formula, symmetry, functional, remark, result
SrCu3Zn2, Cmcm, r2SCAN, -, energy above hull 10 meV/atom; cohesive energy 2.89 eV/atom; states at Fermi level 0.44 per eV per atom; unenhanced Sommerfeld coefficient 6.18 mJ/(mol K²); density 6.52 g/cm³
Ru6CuIr2Co6, Cm, PBEsol+DMFT, not the ground state, electronic heat capacity coefficient γ 81.69 mJ/(mol K²)
MgAg4Zn8, Pmm2, r2SCAN, -, energy above hull 76 meV/atom; cohesive energy 1.92 eV/atom; states at Fermi level 0.27 per eV per atom; unenhanced Sommerfeld coefficient 8.2 mJ/(mol K²); density 7.74 g/cm³
La6MgSn, P4/mmm, r2SCAN, -, energy above hull 31 meV/atom; cohesive energy 3.86 eV/atom; states at Fermi level 1.32 per eV per atom; unenhanced Sommerfeld coefficient 24.88 mJ/(mol K²); density 6.14 g/cm³
Fe39Co25B16P20 glass, -, r2SCAN, a learned potential made the glass, vibrational entropy at 300 K 2.91 k_B per atom; zero-point energy 51.5 meV/atom
BaPd, Cmcm, r2SCAN, -, energy above hull 9 meV/atom; cohesive energy 3.65 eV/atom; states at Fermi level 0.14 per eV per atom; unenhanced Sommerfeld coefficient 0.66 mJ/(mol K²); density 6.61 g/cm³
Sc6Rh7Ga16, Fm-3m, r2SCAN, -, energy above hull 57 meV/atom; cohesive energy 4.44 eV/atom; states at Fermi level 0.54 per eV per atom; unenhanced Sommerfeld coefficient 36.8 mJ/(mol K²); density 7.48 g/cm³
CuAu5Zn8, I-4, r2SCAN, -, energy above hull 94 meV/atom; cohesive energy 2.45 eV/atom; states at Fermi level 0.29 per eV per atom; unenhanced Sommerfeld coefficient 9.5 mJ/(mol K²); density 11.73 g/cm³; formation energy with spin-orbit coupling -0.113 eV/atom